DFT results

| Compound | Symmetry | Functional | Result |
|---|---|---|---|
| PtCr2Te6 | No. 162 | r²SCAN+rVV10 | calculated electronic band gap Eg with SOC included 0.00 eV |
| Tl3Np3GeS8 | No. 166 | r²SCAN+rVV10 | electron effective mass for density of states calculations 5.8 m₀; Nc at room temperature 3.5e+20 per cm³; CB1–CB2 separation within the CBM spin channel 0.00 eV; energy of the opposite-spin conduction band minimum above the CBM 0.87 eV; effective mass of a hole (m*h) 5.5 m₀; density-of-states mass md* for holes 3.2 m₀ |